Task: estimate the a learned potential, harmonic, on a structure that the potential relaxed and DFT didn't result for BSF7 (P213).
Answer: lowest optical phonon at Γ (negative if imaginary) by a learned potential 35 cm⁻¹, highest phonon at Γ without the LO shift by a learned potential 1218 cm⁻¹, lowest phonon among the waves that double the cell (negative if imaginary) by a learned potential 21 cm⁻¹, most imaginary phonon (negative, or 0 if there is none) by a learned potential 0 cm⁻¹, top of the phonon spectrum by a learned potential 1239 cm⁻¹ and mean phonon frequency by a learned potential 436 cm⁻¹

Q: What does a learned potential, harmonic, on a structure that the potential relaxed and DFT didn't give for ScZrH6 (scandium zirconium hydride) (P4/mmm)?
A: The lowest optical phonon at Γ (negative if imaginary) by a learned potential is -618 cm⁻¹, the highest phonon at Γ without the LO shift by a learned potential is 1301 cm⁻¹, the lowest phonon among the waves that double the cell (negative if imaginary) by a learned potential is -669 cm⁻¹, the most imaginary phonon (negative, or 0 if there is none) by a learned potential is -669 cm⁻¹ and the top of the phonon spectrum by a learned potential is 1391 cm⁻¹.